{"compound": "Eu4Os6O19", "space_group": "I23, No. 197", "method": "r2SCAN meta-GGA", "sizes of spin moments (with spin-orbit coupling, Eu) [μB]": 6.28, "sizes of spin moments (with spin-orbit coupling, Os) [μB]": 0.47}
{"compound": "K2YUS4", "space_group": "P2/m", "method": "r²SCAN+rVV10", "sizes of spin moments (with spin-orbit coupling, U) [μB]": 2.35, "net spin moment (with spin-orbit coupling) [μB per formula unit]": 2.88}
{"compound": "GdZrAu2Ga2", "space_group": "P-6m2, No. 187", "method": "r2SCAN meta-GGA", "sizes of spin moments (with spin-orbit coupling, Gd) [μB]": 7.19, "sizes of spin moments (with spin-orbit coupling, Zr) [μB]": 0.20, "net spin moment (with spin-orbit coupling) [μB per formula unit]": 7.81}
{"compound": "Cr2Te2Se", "space_group": "R-3m, No. 166", "method": "r²SCAN+rVV10", "sizes of spin moments (with spin-orbit coupling, Cr) [μB]": 3.17, "sizes of spin moments (with spin-orbit coupling, Te) [μB]": 0.22}
{"compound": "RbOsO4", "space_group": "I4_1/a, No. 88", "method": "r2SCAN meta-GGA", "sizes of spin moments (with spin-orbit coupling, Os) [μB]": 0.29}
{"compound": "U2TaS6", "space_group": "P2_1/c, No. 14", "method": "r2SCAN meta-GGA", "sizes of spin moments (with spin-orbit coupling, U) [μB]": 1.96}
{"compound": "Tl3Ce3ScS8", "space_group": "R-3m", "method": "r²SCAN+rVV10", "sizes of spin moments (with spin-orbit coupling, Ce) [μB]": 0.70}
{"compound": "Na4Pa3NpN8", "space_group": "R-3m, No. 166", "method": "r2SCAN meta-GGA", "sizes of spin moments (with spin-orbit coupling, Np) [μB]": 1.75, "net spin moment (with spin-orbit coupling) [μB per formula unit]": 1.85}
{"compound": "Cs4VTe4", "space_group": "P4_2/nmc, No. 137", "method": "r²SCAN+rVV10", "sizes of spin moments (with spin-orbit coupling, V) [μB]": 1.22, "net spin moment (with spin-orbit coupling) [μB per formula unit]": 1.02}
{"compound": "Rb2NpCl6", "space_group": "Fm-3m, No. 225", "method": "r²SCAN+U", "sizes of spin moments (with spin-orbit coupling, Np) [μB]": 2.72, "net spin moment (with spin-orbit coupling) [μB per formula unit]": 2.88}
{"compound": "HfFeGe", "space_group": "P4/nmm, No. 129", "method": "r2SCAN meta-GGA", "sizes of spin moments (with spin-orbit coupling, Fe) [μB]": 2.72, "net spin moment (with spin-orbit coupling) [μB per formula unit]": 2.51}
{"compound": "Ni2Pt3", "space_group": "P-1", "method": "r2SCAN meta-GGA", "sizes of spin moments (with spin-orbit coupling, Ni) [μB]": 0.99, "sizes of spin moments (with spin-orbit coupling, Pt) [μB]": 0.31, "net spin moment (with spin-orbit coupling) [μB per formula unit]": 2.74}
{"compound": "Na3PaU2Te6", "space_group": "C2/m, No. 12", "method": "r²SCAN+rVV10", "sizes of spin moments (with spin-orbit coupling, Pa) [μB]": 1.26, "sizes of spin moments (with spin-orbit coupling, U) [μB]": 2.62}
{"compound": "PuOF", "space_group": "P4/nmm", "method": "r²SCAN+U", "sizes of spin moments (with spin-orbit coupling, Pu) [μB]": 4.24}
{"compound": "Ba6RhI3Br2", "space_group": "C2/m, No. 12", "method": "r²SCAN+rVV10", "sizes of spin moments (with spin-orbit coupling, Rh) [μB]": 0.24}
{"compound": "Tl2CePuS4", "space_group": "P2/m, No. 10", "method": "r²SCAN+rVV10", "sizes of spin moments (with spin-orbit coupling, Ce) [μB]": 0.97, "sizes of spin moments (with spin-orbit coupling, Pu) [μB]": 4.53}
{"compound": "AgRhIrO6", "space_group": "P-31c", "method": "r2SCAN meta-GGA", "sizes of spin moments (with spin-orbit coupling, Rh) [μB]": 0.40, "sizes of spin moments (with spin-orbit coupling, Ir) [μB]": 0.48}
{"compound": "YMnSb3", "space_group": "Pbcm, No. 57", "method": "r2SCAN meta-GGA", "sizes of spin moments (with spin-orbit coupling, Mn) [μB]": 3.58, "net spin moment (with spin-orbit coupling) [μB per formula unit]": 3.12}
{"compound": "RbPuO(AsO4)", "space_group": "C2/c, No. 15", "method": "r2SCAN meta-GGA", "sizes of spin moments (with spin-orbit coupling, Pu) [μB]": 3.31, "net spin moment (with spin-orbit coupling) [μB per formula unit]": 3.86}
{"compound": "Ba2CrTaS6", "space_group": "R-3m, No. 166", "method": "r2SCAN meta-GGA", "sizes of spin moments (with spin-orbit coupling, Cr) [μB]": 2.62}
{"compound": "Ca3CoIn3Sn2", "space_group": "P-62m, No. 189", "method": "r2SCAN meta-GGA", "sizes of spin moments (with spin-orbit coupling, Co) [μB]": 1.36}
{"compound": "MnSn2O6", "space_group": "P42/mnm", "method": "r²SCAN+U", "sizes of spin moments (with spin-orbit coupling, Mn) [μB]": 2.66, "net spin moment (with spin-orbit coupling) [μB per formula unit]": 3.00}
{"compound": "NaCrW2O8", "space_group": "P2/c", "method": "r²SCAN+U", "sizes of spin moments (with spin-orbit coupling, Cr) [μB]": 2.41}
{"compound": "USCl9", "space_group": "P212121", "method": "r²SCAN+rVV10", "sizes of spin moments (with spin-orbit coupling, U) [μB]": 0.99}